Simulation summary

Crystal & Space group & Method & Remark & Result \\
\hline
Ba$_2$CuO$_8$P$_2$ & No. 12 & r2SCAN+U & - & cell volume 416.8 Å³; number of atoms in the cell 26 \\
GeSe$_2$Sn & No. 8 & DFT (r2SCAN) & - & volume of the conventional unit cell 207.0 Å³; number of formula units Z 2; volume per atom 25.87 Å³ \\
RbScTe$_2$ & No. 160 & DFT-LDA & - & volume of the conventional unit cell (hexagonal axes, 12 atoms) 382.9 Å³ \\
AgAlSc$_4$Zn$_2$ & No. 166 & PET-MAD-S 1.6 (machine-learned potential) & - & unit cell volume (hexagonal axes, Z = 3) 460.8 Å³; volume per atom 19.20 Å³ \\
Br$_4$KTl$_3$ & No. 221 & DFT (r2SCAN) & - & cell volume V 296.4 Å³; number of formula units Z 1 \\
hexagonal close-packed Rh & - & DFT (PBEsol) & - & unit cell volume (2 atoms) 27.34 Å³ \\
BaHfSe3 & R-3c & r2SCAN+rVV10 & - & volume of the conventional unit cell (hexagonal axes) 832.5 Å³; number of formula units Z 6; volume per atom 27.75 Å³ \\
AlAs$_4$In$_3$ & No. 25 & PET-OMat-S (machine-learned potential) & - & cell volume 223.5 Å³; number of formula units Z 1 \\
Ni3CuSn2 & P-6m2 & DFT (PBE) & - & unit cell volume (Z = 1) 86.80 Å³ \\
Al$_3$Rh$_2$Ta & No. 123 & r2SCAN+rVV10+SOC & - & unit cell volume (6 atoms) 85.28 Å³ \\
KBr2 & C2/m & r2SCAN+rVV10 & - & cell volume 431.4 Å³; number of formula units Z 4 \\
Li2BaCdAs2 & Pmc21 & DFT (r2SCAN) & - & conventional cell volume (12 atoms) 281.4 Å³; volume per atom 23.45 Å³ \\
TaW6 & I4/mmm & PET-MAD-S 1.6 (machine-learned potential) & - & cell volume (14 atoms) 226.7 Å³ \\
Ag(BF4)F & C2/c & DFT (r2SCAN) & - & conventional cell volume 376.3 Å³; number of formula units Z 4 \\
Au$_2$ClCs$_3$ & No. 123 & DFT (PBEsol) & - & conventional cell volume (Z = 1) 212.1 Å³ \\
Ca$_3$Ir$_2$Si$_3$ & No. 62 & DFT (r2SCAN) & - & volume of the unit cell (32 atoms) 652.2 Å³ \\
O$_6$Pb$_2$TiZr & No. 107 & rev-vdW-DF2 & - & unit-cell volume (20 atoms) 271.4 Å³ \\
C$_4$HgK$_2$N$_4$ & No. 227 & LAK & - & cell volume 2072 Å³; number of atoms in the cell 88 \\
L12 Cu$_3$Fe & - & DFT-LDA & not the ground state & volume of the conventional unit cell (4 atoms) 44.35 Å³ \\
BrCsGeI$_2$ & No. 5 & DFT (PBE) & - & unit cell volume 814.7 Å³; number of atoms in the cell 20 \\
La2Ni5Zn2 & R-3m & DFT (r2SCAN) & - & cell volume (hexagonal axes, 54 atoms) 842.4 Å³ \\
In$_4$NiPt & No. 123 & DFT (r2SCAN) & - & volume of the conventional unit cell (Z = 1) 124.3 Å³; volume per atom 20.72 Å³ \\
O$_6$PbSrTi$_2$ & No. 123 & DFT (PBEsol) & - & volume of the unit cell (Z = 1) 119.5 Å³ \\
Mg$_4$STe$_3$ & No. 31 & DFT-LDA & - & unit-cell volume (16 atoms) 471.6 Å³ \\